compound, space group, case, theory, remark, result
SrNiZnGe2, No. 107, -, DFT (PBEsol), -, room-temperature resistivity 23.0 uOhm cm
CdCaTe2, No. 123, -, PET-OMAD-S (machine-learned potential), -, Voigt–Reuss–Hill shear modulus 21.91 GPa; Hill Young's modulus E_H 56.36 GPa; elastic stiffness c11 73.10 GPa; elastic stiffness c12 40.00 GPa; elastic stiffness c13 19.26 GPa; elastic stiffness c33 91.98 GPa
(01-12)-oriented Ba3Sc4O9 surface, No. 148, "terminated by a half-occupied layer of BaO, with O beneath, from the bulk band edges", HSE06 hybrid DFT, -, surface electron affinity χ -0.08 eV
K4HgSb2, No. 166, -, r²SCAN+rVV10, -, mean Bader atomic volume of potassium 27.1 Å^3; mean Bader atomic volume of mercury 48.2 Å^3; mean Bader atomic volume of antimony 67.9 Å^3
Sc4Mg3Sn, No. 166, -, r2SCAN meta-GGA, -, modulus of rigidity 30.5 GPa; Young's modulus 78.0 GPa; Poisson's ratio ν 0.28; density 3.41 g cm⁻³; incompressibility K 58.8 GPa; universal elastic anisotropy index 6.0
amorphous Al0.6Mg0.4O0.95N0.24 on top of GaN, -, -, r²SCAN with hybrid band edges, a learned potential made the glass, valence band offset (barrier for holes) 0.493 eV
SrGa2As2, No. 10, mobile electrons, r²SCAN + SOC, "The undoped crystal's own electrons and holes change the coefficient by 10 μV/K or more up to 10¹⁸ per cm³ at 900 K, and the second set's often at heavier doping and lower temperature too. Those values hang on the gap, and on giving electrons and holes the same relaxation time. r2SCAN usually makes a gap too narrow. HSE06 gives these bands a gap of 0.83 eV", thermopower at 600 K for a doping level of 1e+18 cm⁻³ -402 uV/K; thermopower at 600 K for a doping level of 1e+19 cm⁻³ -233 uV/K; thermopower at 600 K for a doping level of 1e+20 cm⁻³ -155 uV/K; thermopower at 600 K for a doping level of 1e+21 cm⁻³ -81 uV/K
Rb3Ti3P7S25, P63, -, r²SCAN+rVV10, -, formation energy from the elements -0.80 eV/atom
MgAl2SnSb4, No. 121, -, r²SCAN+rVV10, -, net magnetization 0.00 μB/atom
Cu2ZrTeSeS, No. 12, -, r2SCAN meta-GGA, -, electron effective mass m_e* along the b direction 0.19 m₀; conduction-band effective mass at 29° from the normal to the (001) plane 0.64 m₀; electron effective mass at 11° from [10−1] 2.4 m₀
MgAcReO6, No. 149, -, r²SCANh, -, computed largest eigenvalue gap in the neighborhood of the Fermi level 2.973 eV; computed energy gap between occupied and unoccupied states 2.973 eV
Na2CrVN4, I-4, -, r2SCAN meta-GGA, -, μ_0M_s 0.11 T; spin polarisation P(E_F) 100 %
BaCd4GeSi2, No. 123, -, SevenNet-0 (machine-learned potential), without LO-TO splitting, highest Γ-point phonon frequency 353 cm⁻¹
Ru2TaSn, No. 139, -, r2SCAN meta-GGA, -, Ru-site V_zz 1.29 ×10²¹ V/m²; ruthenium electric field gradient (EFG) asymmetry parameter 0.00; Ru quadrupolar coupling constant C_Q (absolute value) 14.4 MHz; highest-frequency Ru NQR line 4.32 MHz; Ta-site V_zz -2.80 ×10²¹ V/m²; tantalum electric field gradient (EFG) asymmetry parameter 0.00
TiO2-Al2O3 glass (molar ratio 82.4:17.6), -, -, r2SCAN meta-GGA, a learned potential made the glass, low-frequency dielectric constant 20.544
orthorhombic CaH2(100) covered by cubic RuGe(100), -, -, r²SCAN+rVV10 with HSE06 band edges, -, VBO (RuGe − CaH2) 2.02 eV; CBO (RuGe − CaH2) -1.56 eV
Ti4VS8, C2/m, -, r2SCAN meta-GGA, -, V-site V_zz 0.30 ×10²¹ V/m²; vanadium electric field gradient (EFG) asymmetry parameter 0.24; V quadrupolar coupling constant C_Q (absolute value) 0.378 MHz; highest-frequency V NQR line 0.081 MHz
Ca2MgCu4Ga3, No. 115, -, r2SCAN meta-GGA, -, elastic tensor component C11 98.9 GPa; elastic tensor component C12 49.0 GPa; elastic tensor component C13 62.5 GPa; elastic tensor component C33 97.5 GPa; elastic tensor component C44 24.7 GPa; elastic tensor component C66 27.4 GPa
CsNbB2O6, Pmn21, Si on B's site, DD-RSH-CAM, -, (+/0) donor level above the valence band 5.65 eV; donor ionization energy (+/0) 1.16 eV; acceptor ionization energy (0/-) 5.78 eV; (0/-) acceptor level below the conduction band 1.04 eV
FeMo3S4, No. 2, -, r2SCAN meta-GGA, -, vibrational free energy at 50 K 46 meV atom⁻¹; vibrational free energy at 100 K 44 meV atom⁻¹; vibrational free energy at 200 K 32 meV atom⁻¹; vibrational free energy at 298 K 11 meV atom⁻¹; vibrational free energy at 600 K -94 meV atom⁻¹; vibrational free energy at 1000 K -291 meV atom⁻¹
vacancy-ordered double perovskite Cs2TcCl6, -, -, r²SCAN+rVV10, -, chlorine electric field gradient (EFG) asymmetry parameter 0.00; Cl quadrupolar coupling constant C_Q (absolute value) 28.8 MHz; highest-frequency Cl NQR line 14.4 MHz
R-3m PdCoO2(0001) on Pca21 ZrO2(210), -, -, r²SCAN+rVV10 with HSE06 band edges, this method failed a lab check: a barrier's change between two metals on one substrate, n-SBH 1.88 eV; p-SBH 3.62 eV
CeTe3, No. 63, -, SCAN, -, spin moment per Ce atom 0.91 μ_B
AgVI4, No. 5, -, MACE-MPA-0 (machine-learned potential), -, elastic Debye temperature θ_D 68.04 K